Hf3Gd4O12 (space group P-1) | r2SCAN | elastic stiffness constant C44: 86.8 GPa | elastic stiffness constant C55: 82.2 GPa | elastic stiffness constant C66: 97.7 GPa | elastic stiffness constant C14: -7.4 GPa | elastic stiffness constant C15: 1.1 GPa | elastic stiffness constant C16: 1.8 GPa
γ-MnS (space group P63mc) | r2SCAN | elastic stiffness constant C11: 82.4 GPa | elastic stiffness constant C12: 47.4 GPa | elastic stiffness constant C13: 45.9 GPa | elastic stiffness constant C33: 98.4 GPa | elastic stiffness constant C44: 15.2 GPa
CuRuNiNb (space group Pmmm) | r2SCAN | elastic stiffness constant C11: 328 GPa | elastic stiffness constant C12: 222 GPa | elastic stiffness constant C13: 172 GPa | elastic stiffness constant C22: 330 GPa | elastic stiffness constant C23: 154 GPa | elastic stiffness constant C33: 322 GPa
Sr2Sb2O2Se3 (space group C2/m) | r2SCAN | elastic stiffness constant C44: 18.7 GPa | elastic stiffness constant C55: 32.2 GPa | elastic stiffness constant C66: 11.3 GPa | elastic stiffness constant C15: 6.9 GPa | elastic stiffness constant C25: 8.7 GPa | elastic stiffness constant C35: 10.7 GPa
In5Co2La (space group Immm) | r2SCAN | elastic stiffness constant C11: 115 GPa | elastic stiffness constant C12: 50.3 GPa | elastic stiffness constant C13: 38.3 GPa | elastic stiffness constant C22: 114 GPa | elastic stiffness constant C23: 56.1 GPa | elastic stiffness constant C33: 102 GPa
AgPtPdMg (space group Pmmm) | r2SCAN | elastic stiffness constant C44: 71.5 GPa | elastic stiffness constant C55: 77.0 GPa | elastic stiffness constant C66: 83.2 GPa
Ir2NiCa2 (space group Immm) | r2SCAN | elastic stiffness constant C11: 196 GPa | elastic stiffness constant C12: 114 GPa | elastic stiffness constant C13: 39.0 GPa | elastic stiffness constant C22: 299 GPa | elastic stiffness constant C23: 56.0 GPa | elastic stiffness constant C33: 151 GPa
CuTiGe (space group Pnma) | r2SCAN | elastic stiffness constant C11: 225 GPa | elastic stiffness constant C12: 127 GPa | elastic stiffness constant C13: 74.3 GPa | elastic stiffness constant C22: 207 GPa | elastic stiffness constant C23: 127 GPa | elastic stiffness constant C33: 250 GPa